r2SCAN+U run on CaMnAl2O6 (P2_1/c) finished: cell volume V = 782.4 Å³, number of atoms in the cell = 80
vdW-DF2 run on GeSb2S2Te2 (R-3m) finished: cell volume V (hexagonal axes, Z = 3) = 640.0 Å³
r2SCAN+U+rVV10 run on RbKV2Cl8 (R-3) finished: cell volume V (hexagonal axes) = 1062 Å³, number of formula units Z = 3, volume per atom = 29.49 Å³
PBEsol run on Pd2Si3 (P63/mmc) finished: cell volume V = 155.6 Å³, number of atoms in the cell = 10